Li2BeSiO4 in Pc by r2SCAN → highest linear electro-optical (Pockels) coefficient 1.30 pm/V, maximum n³r 5.75 pm/V, maximum electro-optic figure of merit n³r/ε (ε along the field) 0.87 pm/V
GdPaRh2 in P21/m by r2SCAN → N(EF) including spin-orbit coupling 0.66 per eV per atom
Fe5Rh in C2/m by r²SCAN + spin-orbit coupling → spin magnetisation 2.34 T
Ge2TeSe in Pm by HSEsol → electronic contribution to the dielectric constant 25.49, lowest optical phonon frequency at Γ 65 cm^-1, highest zone-centre phonon wavenumber with the longitudinal-optical (LO) correction 198 cm^-1
La3GeN in P4/mbm by r²SCAN+rVV10 → 4p orbital population per Ge atom (occupied states) 3.0, EF-referenced center of mass of the occupied Ge 4p partial DOS -1.86 eV, 2p orbital population per N atom (occupied states) 3.9, EF-referenced center of mass of the occupied N 2p partial DOS -3.20 eV
AuCaZn in Imm2 by r2SCAN → unscreened plasma energy of the conduction electrons 5.00 eV, minimum Drude plasma frequency over polarization directions 3.79 eV, first (lowest) plasmon energy 10.24 eV, negative of the ratio of the real to the imaginary part of the permittivity at 633 nm 0.47, absorptance averaged over the solar spectrum in the opaque limit 33 %, T_lum (film thickness 10 nm) 28 %
SrCaGe3 in Cmcm by r2SCAN → ε′(633 nm) 0.68, imaginary part of the dielectric function at 633 nm 20
Au2BaGeS2Se2 in C2, 600 K by r²SCAN+rVV10 → a-axis lattice thermal conductivity of a single 100 nm grain 0.58 W/mK, intragranular κ_lat along the b axis (grain size 100 nm) 0.27 W/mK, κL along c in a single 100 nm grain 0.80 W/mK